First-principles data

r2SCAN+rVV10 predicts that AgAl3As2Te2 (P-4m2) has an electron mass in the lightest direction of 0.28 mₑ, an electron mass in the heaviest direction of 11.03 mₑ, an electrons' distance to the next band at their edge of 0.47 eV, an electrons' least distance to the next band, among the states near their edge of 0.19 eV, a distance from the electrons' edge to the other spin's of 0.00 eV and a hole mass in the lightest direction of 0.48 mₑ.

r2SCAN+rVV10 gives AgZnInSe3 (C2221) an electron mass in the lightest direction of 0.09 mₑ, an electron mass in the heaviest direction of 0.10 mₑ, an electrons' distance to the next band at their edge of 2.17 eV, an electrons' least distance to the next band, among the states near their edge of 2.06 eV, a distance from the electrons' edge to the other spin's of 0.00 eV and a hole mass in the lightest direction of 0.55 mₑ.